Calculated properties

Task: estimate the r²SCAN+rVV10 with HSE06 band edges result for an iron-for-indium substitution (Fe_{In}) in BaIn₂Se₄ in #70 (Wyck. 32h, x/a = 0.09, y/b = 0.3, z/c = 0.25) (remark: further charges may be stable).
Answer: (0/+) donor level above the valence band 0.18 eV, (0/+) donor level below the conduction band 2.49 eV, (-/0) acceptor level above the valence band 1.80 eV and (-/0) acceptor level below the conduction band 0.87 eV

Task: estimate the DFT-HSE06 result for a magnesium-site vacancy complexed with an oxygen-site vacancy (V_{Mg}–V_{O}) in magnesium oxide (MgO).
Answer: (0/+) donor level above the valence band 0.46 eV, (0/+) donor level below the conduction band 6.08 eV, (-/0) acceptor level above the valence band 3.81 eV, (-/0) acceptor level below the conduction band 2.73 eV, (2-/-) double acceptor level above the valence band 5.01 eV and (2-/-) double acceptor level below the conduction band 1.53 eV

Task: estimate the r²SCAN with HSE06 band edges result for a carbon-site vacancy (V_{C}) in silicon carbide (SiC) in #186 (crystallographic site 2a located at 0, 0, 0.17) (remark: further charges may be stable).
Answer: (+/2+) double donor level above the valence band 1.54 eV, (+/2+) double donor level below the conduction band 1.33 eV, (0/+) donor level above the valence band 1.80 eV, (0/+) donor level below the conduction band 1.07 eV, (-/0) acceptor level above the valence band 2.82 eV and (-/0) acceptor level below the conduction band 0.05 eV

Q: What does DFT-r2SCAN give for a sulfur-for-oxygen substitution complexed with a tin-for-silicon substitution (S_{O}–Sn_{Si}) in α-quartz silica in #154 (remark: S_O–Sn_Si(+3) may not be converged)?
A: The (+/3+) transition level above the valence band is 0.12 eV.